Calculated properties

We ran PBEsol on CaZn2As2 (P-3m1) and found that its minimum optical phonon frequency ω_min at the Γ point (imaginary modes negative) is 60.37 cm^-1, its coefficient of linear expansion at 300 K averaged over the three principal axes is 14.13 10⁻⁶/K, its in-plane (⊥ c) coefficient of linear thermal expansion at 300 K is 11.95 10⁻⁶/K, its CTE ∥ c at 300 K is 18.49 10⁻⁶/K, its overall Grueneisen parameter (T = 300 K) is 1.406 and its constant-pressure heat capacity (Cp) at 300 K is 121.00 J/(mol K).